AsBa₃N (No. 12) was studied in r²SCAN+rVV10 shifted to the HSE06 gap, where its calculated onset above band gap equals 0.28 eV, its onset of direct absorption at 10 per μm equals 2.20 eV, its direct absorption at 589 nm equals 7.6 per μm and its efficiency of an ideal solar cell 0.5 μm thick by direct absorption equals 23.4 %. Within r²SCAN+rVV10 shifted to the HSE06 gap, CuI₄Li₂ (No. 111) is found to have a calculated onset above band gap of 0.14 eV, an onset of direct absorption at 10 per μm of 1.50 eV, a direct absorption at 589 nm of 21 per μm and an efficiency of an ideal solar cell 0.5 μm thick by direct absorption of 28.1 %. Rb3RuO3 (Cmcm) was studied in r²SCAN shifted to the HSE06 gap, where its calculated onset above band gap equals 0.06 eV, its onset of direct absorption at 10 per μm equals 2.55 eV, its direct absorption at 589 nm equals 0.00 per μm and its efficiency of an ideal solar cell 0.5 μm thick by direct absorption equals 6.3 %. Within r²SCAN shifted to the HSE06 gap, Hf₄N₆Sr (No. 63) is found to have a calculated onset above band gap of 0.13 eV, an onset of direct absorption at 10 per μm of 2.61 eV, a direct absorption at 589 nm of 3.7 per μm and an efficiency of an ideal solar cell 0.5 μm thick by direct absorption of 27.3 %. Within r²SCAN shifted to the HSE06 gap, N₄SnSr₄ (No. 2) is found to have a calculated onset above band gap of 0.27 eV, an onset of direct absorption at 10 per μm of 2.76 eV, a direct absorption at 589 nm of 2.1 per μm and an efficiency of an ideal solar cell 0.5 μm thick by direct absorption of 21.7 %. Within r²SCAN shifted to the HSE06 gap, Cu₃O₁₆P₄Ti (No. 6) is found to have a calculated onset above band gap of 0.12 eV, an onset of direct absorption at 10 per μm of 1.69 eV, a direct absorption at 589 nm of 9.9 per μm and an efficiency of an ideal solar cell 0.5 μm thick by direct absorption of 27.3 %. Within r²SCAN+rVV10 shifted to the HSE06 gap, AgBi2O3F (P21/m) is found to have a calculated onset above band gap of 0.49 eV, an onset of direct absorption at 10 per μm of 3.74 eV, a direct absorption at 589 nm of 0.00 per μm and an efficiency of an ideal solar cell 0.5 μm thick by direct absorption of 3.8 %. AuI₅Li₄ (No. 160) was studied in r²SCAN+rVV10 shifted to the HSE06 gap, where its calculated onset above band gap equals 0.00 eV, its onset of direct absorption at 10 per μm equals 4.35 eV, its direct absorption at 589 nm equals 0.00 per μm and its efficiency of an ideal solar cell 0.5 μm thick by direct absorption equals 18.7 %. AgNp₃O₁₂Rb₂ (No. 166) was studied in r²SCAN shifted to the HSE06 gap, where its calculated onset above band gap equals 0.16 eV, its onset of direct absorption at 10 per μm equals 3.27 eV, its direct absorption at 589 nm equals 0.00 per μm and its efficiency of an ideal solar cell 0.5 μm thick by direct absorption equals 8.4 %. BaHfSe₃ (No. 15) was studied in r²SCAN+rVV10 shifted to the HSE06 gap, where its calculated onset above band gap equals 0.03 eV and its onset of direct absorption at 10 per μm equals 1.42 eV. S₆Sb₂U (No. 12) was studied in r²SCAN+rVV10 shifted to the HSE06 gap, where its calculated onset above band gap equals 0.34 eV, its onset of direct absorption at 10 per μm equals 1.74 eV, its direct absorption at 589 nm equals 26 per μm and its efficiency of an ideal solar cell 0.5 μm thick by direct absorption equals 22.7 %. GeO (I4/m) was studied in r²SCAN+rVV10 shifted to the HSE06 gap, where its calculated onset above band gap equals 0.29 eV, its onset of direct absorption at 10 per μm equals 3.45 eV, its direct absorption at 589 nm equals 0.00 per μm and its efficiency of an ideal solar cell 0.5 μm thick by direct absorption equals 10.4 %. NbNiO₆Rh (No. 102) was studied in r²SCAN+U shifted to the HSE06 gap, where its calculated onset above band gap equals 0.00 eV, its onset of direct absorption at 10 per μm equals 1.19 eV, its direct absorption at 589 nm equals 45 per μm and its efficiency of an ideal solar cell 0.5 μm thick by direct absorption equals 33.4 %. Within r²SCAN+rVV10 shifted to the HSE06 gap, AgFO₂ (No. 4) is found to have a calculated onset above band gap of 0.02 eV, an onset of direct absorption at 10 per μm of 2.25 eV, a direct absorption at 589 nm of 4.0 per μm and an efficiency of an ideal solar cell 0.5 μm thick by direct absorption of 24.8 %. Within r²SCAN+rVV10 shifted to the HSE06 gap, C₉H₆N₂S (No. 2) is found to have a calculated onset above band gap of 0.02 eV, an onset of direct absorption at 10 per μm of 2.63 eV, a direct absorption at 589 nm of 0.00 per μm and an efficiency of an ideal solar cell 0.5 μm thick by direct absorption of 10.2 %. Within r²SCAN shifted to the HSE06 gap, SrBiGaO5 (C2/c) is found to have a calculated onset above band gap of 0.35 eV, an onset of direct absorption at 10 per μm of 3.33 eV, a direct absorption at 589 nm of 0.00 per μm and an efficiency of an ideal solar cell 0.5 μm thick by direct absorption of 5.3 %. Within r²SCAN+rVV10 shifted to the HSE06 gap, CdGdRbTe₃ (No. 63) is found to have a calculated onset above band gap of 0.26 eV, an onset of direct absorption at 10 per μm of 2.90 eV, a direct absorption at 589 nm of 0.00 per μm and an efficiency of an ideal solar cell 0.5 μm thick by direct absorption of 11.9 %. Within r²SCAN+rVV10 shifted to the HSE06 gap, Bi₂Pb₂Se₅ (No. 164) is found to have a calculated onset above band gap of 0.44 eV, an onset of direct absorption at 10 per μm of 1.78 eV, a direct absorption at 589 nm of 16 per μm and an efficiency of an ideal solar cell 0.5 μm thick by direct absorption of 22.0 %. Sr2BiRuO6 (P21/c) was studied in r²SCAN shifted to the HSE06 gap, where its calculated onset above band gap equals 0.08 eV, its onset of direct absorption at 10 per μm equals 1.72 eV, its direct absorption at 589 nm equals 24 per μm and its efficiency of an ideal solar cell 0.5 μm thick by direct absorption equals 31.0 %. GdAl22O34 (P-1) was studied in r²SCAN shifted to the HSE06 gap, where its calculated onset above band gap equals 0.13 eV, its onset of direct absorption at 10 per μm equals 8.07 eV, its direct absorption at 589 nm equals 0.00 per μm and its efficiency of an ideal solar cell 0.5 μm thick by direct absorption equals 10.6 %. Ba2BiAmO6 (C2/m) was studied in r²SCAN shifted to the HSE06 gap, where its calculated onset above band gap equals 0.13 eV, its onset of direct absorption at 10 per μm equals 1.71 eV, its direct absorption at 589 nm equals 49 per μm and its efficiency of an ideal solar cell 0.5 μm thick by direct absorption equals 26.9 %. Within r²SCAN shifted to the HSE06 gap, Ca₃CoN₃ (No. 63) is found to have a calculated onset above band gap of 0.00 eV, a direct absorption at 589 nm of 12 per μm and an efficiency of an ideal solar cell 0.5 μm thick by direct absorption of 32.7 %. S₈Sc₃Tl₃U (No. 166) was studied in r²SCAN+rVV10 shifted to the HSE06 gap, where its calculated onset above band gap equals 0.53 eV, its onset of direct absorption at 10 per μm equals 3.90 eV, its direct absorption at 589 nm equals 0.83 per μm and its efficiency of an ideal solar cell 0.5 μm thick by direct absorption equals 12.1 %. BaSb₂Se₄ (No. 63) was studied in r²SCAN+rVV10 shifted to the HSE06 gap, where its calculated onset above band gap equals 0.24 eV, its onset of direct absorption at 10 per μm equals 1.38 eV, its direct absorption at 589 nm equals 32 per μm and its efficiency of an ideal solar cell 0.5 μm thick by direct absorption equals 9.5 %. Within r²SCAN shifted to the HSE06 gap, CoPTe (No. 29) is found to have a calculated onset above band gap of 0.35 eV, an onset of direct absorption at 10 per μm of 1.77 eV, a direct absorption at 589 nm of 33 per μm and an efficiency of an ideal solar cell 0.5 μm thick by direct absorption of 22.9 %. Within r²SCAN shifted to the HSE06 gap, K₄O₁₂PaPu₃ (No. 139) is found to have a calculated onset above band gap of 0.35 eV, an onset of direct absorption at 10 per μm of 2.83 eV, a direct absorption at 589 nm of 0.00 per μm and an efficiency of an ideal solar cell 0.5 μm thick by direct absorption of 8.7 %. Within r²SCAN shifted to the HSE06 gap, F₆NbRa (No. 12) is found to have a calculated onset above band gap of 4.23 eV, an onset of direct absorption at 10 per μm of 7.91 eV, a direct absorption at 589 nm of 0.00 per μm and an efficiency of an ideal solar cell 0.5 μm thick by direct absorption of 1.0 %. AmF₈Na₃ (No. 139) was studied in r²SCAN shifted to the HSE06 gap, where its calculated onset above band gap equals 0.87 eV, its onset of direct absorption at 10 per μm equals 3.39 eV, its direct absorption at 589 nm equals 0.00 per μm and its efficiency of an ideal solar cell 0.5 μm thick by direct absorption equals 6.0 %. Within r²SCAN shifted to the HSE06 gap with spin–orbit coupling, PbSr₃Te₄ (No. 123) is found to have a calculated onset above band gap of 0.00 eV, an onset of direct absorption at 10 per μm of 1.68 eV, a direct absorption at 589 nm of 47 per μm and an efficiency of an ideal solar cell 0.5 μm thick by direct absorption of 33.2 %. Within r²SCAN shifted to the HSE06 gap, As₄Be₅K₂ (No. 63) is found to have a calculated onset above band gap of 1.05 eV, an onset of direct absorption at 10 per μm of 3.32 eV, a direct absorption at 589 nm of 0.053 per μm and an efficiency of an ideal solar cell 0.5 μm thick by direct absorption of 6.2 %. Within r²SCAN shifted to the HSE06 gap, BaKO₄Os (No. 107) is found to have a calculated onset above band gap of 0.42 eV, an onset of direct absorption at 10 per μm of 2.72 eV, a direct absorption at 589 nm of 0.00 per μm and an efficiency of an ideal solar cell 0.5 μm thick by direct absorption of 10.0 %. Within r²SCAN shifted to the HSE06 gap, AgBiS2 (R-3m) is found to have a calculated onset above band gap of 0.74 eV, an onset of direct absorption at 10 per μm of 2.22 eV, a direct absorption at 589 nm of 2.1 per μm and an efficiency of an ideal solar cell 0.5 μm thick by direct absorption of 12.5 %.